DFT results

Compound  Space group  Functional  Result
Ca₃MnN₃  R3̄c, rhombohedral  r2SCAN  unit cell volume (hexagonal axes) 666.5 Å³; number of formula units Z 6
high quartz (SiO₂)  -  PET-OMat-S+D3(BJ) (machine-learned potential)  unit cell volume (9 atoms) 124.6 Å³
InAlO₃  R3̄c, rhombohedral  PBE  unit cell volume (hexagonal axes) 308.4 Å³; number of formula units Z 6
monoclinic Ag₂CO₃  -  r2SCAN  unit cell volume 150.1 Å³; number of atoms in the cell 12